Calculated properties

Pb$_{2}$PoS (space group P$\bar{3}$m1) by r2SCAN meta-GGA => net magnetisation per formula unit 0.00 μB
NiFe (space group I4$_{1}$/amd) by GGA-PBE => total magnetic moment 3.33 μB/formula unit
CrVO4-type indium phosphate by r2SCAN meta-GGA => total magnetic moment 0.00 μB/formula unit
LaNd$_{3}$Zr$_{4}$O$_{14}$ (space group R$\bar{3}$m) by r2SCAN meta-GGA (remark: another spin order may be lower) => net moment 9.00 μB/formula unit
V$_{6}$CoGa (space group Pm$\bar{3}$) by r2SCAN meta-GGA => total magnetic moment 0.00 μB per formula unit
PbCrO(BO3) (space group Pnma) by r2SCAN+U => magnetic moment per formula unit 0.00 μB
YPd2Be5 (space group P-6m2) by GGA-PBEsol => magnetic moment 0.00 μB per formula unit
Rb$_{2}$MoBr$_{2}$F$_{4}$ (space group I4/mmm) by r2SCAN+U+rVV10 => net moment per formula unit 2.00 μB